{"formula": "Cu7V", "sg": "Fm-3m", "xc": "hybrid DFT (HSE06)", "lowest optical phonon at the zone centre (negative if imaginary) [cm⁻¹]": 96.77}
{"formula": "CdCu2SiSeTe3", "sg": "Cm", "case": "-1% [100] uniaxial strain", "xc": "DFT (PBEsol)", "lowest optical phonon at the zone centre (negative if imaginary) [cm⁻¹]": 41.82}
{"formula": "SrPdH6", "sg": "R-3m", "xc": "PET-MAD-S 1.6 (machine-learned potential)", "lowest optical phonon at the zone centre (negative if imaginary) [cm⁻¹]": 115.4}
{"formula": "PtCo2Ti", "sg": "P4/mmm", "case": "(001) biaxial strain, ε = -1.5%", "xc": "DFT (PBEsol)", "remark": "doubtful: the cell isn't fully relaxed", "lowest optical phonon at the zone centre (negative if imaginary) [cm⁻¹]": 156.2}
{"formula": "ZrCo2As2", "sg": "P4/nmm", "xc": "MACE-MPA-0 (machine-learned potential)", "lowest optical phonon at the zone centre (negative if imaginary) [cm⁻¹]": 67.18}
{"formula": "In3GaNAs3", "sg": "R3m", "xc": "MACE-MPA-0 (machine-learned potential)", "lowest optical phonon at the zone centre (negative if imaginary) [cm⁻¹]": 32.83}
{"formula": "AlPd2Ba", "sg": "P6_3/mmc", "xc": "SevenNet-l3i5 (machine-learned potential)", "lowest optical phonon at the zone centre (negative if imaginary) [cm⁻¹]": 32.12}
{"formula": "V3B4", "sg": "Immm", "case": "with the lattice vectors of Mo3B4", "xc": "SevenNet-l3i5 (machine-learned potential)", "lowest optical phonon at the zone centre (negative if imaginary) [cm⁻¹]": 144.3}
{"formula": "CuMoZr2", "sg": "P4/mmm", "xc": "DFT (r2SCAN)", "lowest optical phonon at the zone centre (negative if imaginary) [cm⁻¹]": 96.22}
{"formula": "Zn3Hg2Cd3S8", "sg": "P3m1", "case": "(0001) biaxial strain, ε = -2%", "xc": "hybrid DFT (HSE06)", "lowest optical phonon at the zone centre (negative if imaginary) [cm⁻¹]": 18.68}
{"formula": "B3As2Sb", "sg": "I-4m2", "xc": "DFT (r2SCAN)", "lowest optical phonon at the zone centre (negative if imaginary) [cm⁻¹]": 139.4, "mean lattice thermal conductivity at 300 K [W/(m K)]": 312.6, "lattice thermal conductivity across the c axis at 300 K [W/(m K)]": 384.0, "mean lattice thermal conductivity at 300 K with a single isotope of each element [W/(m K)]": 392.9}
{"formula": "Ti2Rh2AsP", "sg": "P-4m2", "xc": "r²SCAN+D3(BJ)", "lowest optical phonon at the zone centre (negative if imaginary) [cm⁻¹]": 148.1}
{"formula": "BaMgPd2Zn2", "sg": "P-3m1", "xc": "PET-OMAD-S (machine-learned potential)", "lowest optical phonon at the zone centre (negative if imaginary) [cm⁻¹]": 57.29}
{"formula": "Al4Ru2Ti3Sc3", "sg": "I4/mmm", "case": "strained +6.75% in shear between [100] and [001]", "xc": "DFT (r2SCAN)", "lowest optical phonon at the zone centre (negative if imaginary) [cm⁻¹]": 119.8}
{"formula": "ordered Hg0.5Mg0.5Se", "sg": "Pmc2_1", "case": "(001) biaxial strain, ε = +3.6%", "xc": "DFT (LDA)", "lowest optical phonon at the zone centre (negative if imaginary) [cm⁻¹]": 21.59}
{"formula": "AlGa3PAs3", "sg": "Pmm2", "case": "(001) biaxial strain, ε = +0.5%", "xc": "DFT (r2SCAN)", "lowest optical phonon at the zone centre (negative if imaginary) [cm⁻¹]": 77.84, "mean electronic relative permittivity": 10.15, "long-wavelength refractive index (mean over directions)": 3.186}
{"formula": "CdI2-type SiS2", "xc": "rVV10", "lowest optical phonon at the zone centre (negative if imaginary) [cm⁻¹]": 221.8}
{"formula": "Al2PbS4", "sg": "I422", "xc": "HISS", "lowest optical phonon at the zone centre (negative if imaginary) [cm⁻¹]": -33.33}
{"formula": "ScLuLa6O2", "sg": "Fm-3m", "xc": "DFT (r2SCAN)", "lowest optical phonon at the zone centre (negative if imaginary) [cm⁻¹]": 42.79}
{"formula": "PbAu3Sr2", "sg": "R-3m", "case": "with the lattice vectors of Sr2Au3Ge", "xc": "DFT (r2SCAN)", "lowest optical phonon at the zone centre (negative if imaginary) [cm⁻¹]": 34.00}
{"formula": "NbScO4", "sg": "Cmmm", "case": "+1.6% [100] uniaxial strain", "xc": "DFT (PBEsol)", "lowest optical phonon at the zone centre (negative if imaginary) [cm⁻¹]": -85.58, "mean electronic relative permittivity": 5.851, "long-wavelength refractive index (mean over directions)": 2.419}
{"formula": "Ga2La3", "sg": "I4/mmm", "xc": "DFT (PBEsol)", "lowest optical phonon at the zone centre (negative if imaginary) [cm⁻¹]": 45.97}
{"formula": "CuNiSr2", "sg": "R3m", "xc": "MACE-MPA-0 (machine-learned potential)", "lowest optical phonon at the zone centre (negative if imaginary) [cm⁻¹]": 74.83}
{"formula": "ordered Al0.5In0.5N", "sg": "P-4m2", "xc": "r²SCAN+D3(BJ)", "lowest optical phonon at the zone centre (negative if imaginary) [cm⁻¹]": 210.3, "mean electronic relative permittivity": 5.620, "long-wavelength refractive index (mean over directions)": 2.371}